Calculated properties

Ca1 O8 P2 U1 (space group No. 62)
functional: r²SCAN+U
remark: without LO-TO splitting
maximum zone-center phonon frequency (no LO-TO splitting): 1110 cm⁻¹

silver copper fluoride AgCu3F6 (space group No. 12)
functional: r²SCAN+U
computed Eg^dir: 0.70 eV

MnPd2Li (space group Fm-3m)
functional: PBEsol
magnetic moment per atom: 1.1 μ_B/atom

film of layered LiNbO2(0001) on orthorhombic P2O5(100)
functional: r²SCAN+rVV10 with HSE06 band edges
valence band step from P2O5 to LiNbO2: 7.40 eV
conduction band step from P2O5 to LiNbO2: 2.15 eV

calcium plutonium titanium nitride Ca2PuTiN4 (space group No. 10)
functional: r2SCAN
atomic volume: 13 Å^3/atom

barium strontium beryllium chloride BaSrBe2Cl8 (space group No. 148)
functional: HSE06
computed Eg^dir: 7.06 eV
computed SOC-corrected band gap: 6.91 eV

ZnAlPSe (space group R3m), at 300 K
functional: r2SCAN
median mean free path of heat-carrying phonons: 140 nm
median vg of heat-carrying phonons: 2.9 km/s
median heat-carrier lifetime: 53 ps

Ta2Ru2RhCo3 intermetallic (space group No. 12)
functional: PET-OMat-S (machine-learned potential)
K0: 233 GPa

non-crystalline Al0.58Hf0.42O1.71
functional: r²SCAN+rVV10
remark: a learned potential made the glass
high-frequency dielectric constant: 3.57
εs: 14.0

Sc2IrGa3 intermetallic (space group No. 194)
functional: r2SCAN
average net Bader charge per Sc atom: 1.49 e
average net Bader charge per Ir atom: -1.96 e
average net Bader charge per Ga atom: -0.34 e

Pb3S2Se (space group C2/c)
functional: r2SCAN
minimum first-shell distance around S: 2.956 Å
distance from S to its farthest first-shell neighbor: 3.045 Å

VRu3 intermetallic (space group No. 194)
functional: r2SCAN
volumetric mass density: 10.94 g/cc
formation energy ΔEcp relative to the most competing phases: 73 meV/atom
crystal binding energy relative to isolated atoms: 6.00 eV atom⁻¹
electronic density of states at the Fermi level N(EF): 1.25 per eV per atom

Cs4PbSnGe2 (space group I-4)
functional: HSE06
computed Eg^dir: 1.26 eV
computed SOC-corrected band gap: 1.15 eV

Ag2 Cd1 S2 Se2 Si1 (space group No. 5)
functional: r2SCAN
electron Fröhlich coupling constant: 0.508
binding energy of the electron polaron: 13 meV
electron effective mass including polaronic renormalisation: 0.19 mₑ
hole–LO-phonon Fröhlich coupling αh: 1.31
hole polaron binding energy: 35 meV
effective mass of the hole polaron: 1.4 mₑ

copper silicide CuSi (space group No. 71)
functional: r2SCAN
plasma energy ħω_p: 6.6 eV
rms electron speed at EF: 0.97 ×10⁶ m/s
electron–phonon coupling-weighted log-average phonon energy ħω_log: 21 meV
coupling-weighted RMS phonon energy: 28 meV
electron-phonon coupling constant λ times mean square phonon energy: 240 meV²
λ-weighted median phonon energy: 19 meV

AuZn5Ga2 intermetallic (space group No. 8)
functional: r2SCAN
Au 5d PDOS at EF (states/eV/Au atom): 0.062
Zn 3d PDOS at EF (states/eV/Zn atom): 0.009
Ga 4s PDOS at EF (states/eV/Ga atom): 0.079
Ga 4p PDOS at EF (states/eV/Ga atom): 0.38

thortveitite-type scandium pyrogermanate (space group No. 12)
functional: r2SCAN
energy at which optical absorption first reaches 10 per micrometre: 5.492 eV
reflectance at 589 nm: 9.863 %
refractive index at 589 nm: 1.916
k at 589 nm: 0.000
refractive index at 193 nm: 2.525
k at 193 nm: 0.707
observed: refractive index = 1.847

O10 P2 Pb1 V2 (space group No. 14)
functional: r²SCAN+U
hole effective mass mh* at 3° from [100]: 7.9 mₑ

Mg5CdS2Se2Te2 (space group P1)
functional: PBEsol
effective mass of electrons: 0.19 mₑ

ScNi2Cd intermetallic (space group No. 225)
functional: LDA
C44: 83.88 GPa
Hill-averaged Poisson ratio: 0.381

calcium hafnium nitride CaHf3N4 (space group No. 139)
functional: r²SCAN+rVV10
atomic volume: 12 Å^3/atom

bismuth oxytelluride (space group No. 139), (001) in-plane biaxial strain of -0.8%
functional: MACE-MPA-0 (machine-learned potential)
lowest zone-centre optic mode frequency (negative when imaginary): 40.88 cm⁻¹

Ag1 B2 F8 Na1 (space group No. 148)
functional: r2SCAN
r2SCAN Eg w/o SOC: 4.46 eV

Cd1 Mg1 Se1 Te1 (space group No. 160), ε_biax = +2% in the (10-10) plane, all other strains zero
functional: DD-RSH-CAM
computed bandgap energy: 1.9 eV